{"formula": "(100)-oriented triclinic Mn-Al compound MnAl surface", "sg": "P-1, #2", "xc": "DFT (r2SCAN)", "surface energy per unit area [J/m^2]": 1.70}
{"formula": "ScCu2Si2", "sg": "I4/mmm", "case": "(114) surface", "xc": "DFT (r2SCAN)", "surface energy per unit area [J/m^2]": 1.61}
{"formula": "tetragonal silver copper oxide (Ag2CuO4)", "sg": "I41/a, #88", "case": "(001) surface plane", "xc": "r²SCAN+U+rVV10", "surface energy per unit area [J/m^2]": 0.63}
{"formula": "(11-2)-oriented monoclinic Ba-Pt-Sn-Bi compound BaPt2SnBi surface", "sg": "P21/m, #11", "xc": "r²SCAN+rVV10", "surface energy per unit area [J/m^2]": 0.90}